Simulation summary

Task: estimate the r²SCAN+rVV10 result for C10H20CaN2O8S2 (P-1).
Answer: electron band mass 5.70 m0

Task: estimate the r²SCAN result for KNbS2 (P63/mmc).
Answer: electron band mass 0.86 m0

Q: What does PBEsol give for Mg3As2 (C2/m) (remark: doubtful)?
A: The electron band mass is 0.09 m0.

Task: estimate the r²SCAN result for Rb2LaScS4 (P-3m1).
Answer: electron band mass 0.86 m0